Computed values

Formula	Symmetry	Functional	Remark	Magnetic moment [μB per formula unit]
MoCrO₄	P1	r2SCAN+U	-	4.00
Gd3AlGe	Pm-3m	revPBE	another spin order may be lower	21.66
Pt4Cu3	P63/mmc	DFT-r2SCAN	-	0.00
Ba5Mg	P4/mmm	DFT-r2SCAN	-	0.04